{"compound": "MgCo4P2", "space_group": "P42/mnm", "method": "r2SCAN meta-GGA", "(ρλ)_max (worst transport axis) [×10⁻¹⁶ Ω m²]": 21.5}
{"compound": "Ca2MgPt2Ga3", "space_group": "Cm", "method": "r2SCAN meta-GGA", "(ρλ)_max (worst transport axis) [×10⁻¹⁶ Ω m²]": 30.1}
{"compound": "Y6Pt2Zn", "space_group": "Immm", "method": "r2SCAN meta-GGA", "(ρλ)_max (worst transport axis) [×10⁻¹⁶ Ω m²]": 33.6}
{"compound": "Y4CTe2Se", "space_group": "P2/m", "method": "r2SCAN meta-GGA", "(ρλ)_max (worst transport axis) [×10⁻¹⁶ Ω m²]": 50.5}